formula  symmetry  method  result
orthorhombic Al3MoTi2  Cmmm, no. 65  r2SCAN meta-GGA  Ti 3d projected DOS at the Fermi level (states/eV per Ti atom) 0.94; Mo 4d projected DOS at the Fermi level (states/eV per Mo atom) 0.75; Al 3p projected DOS at the Fermi level (states/eV per Al atom) 0.14
HfAl4C4  P-3m1  r2SCAN meta-GGA  Hf 5d projected DOS at the Fermi level (states/eV per Hf atom) 0.16; Al 3p projected DOS at the Fermi level (states/eV per Al atom) 0.010; C 2p projected DOS at the Fermi level (states/eV per C atom) 0.21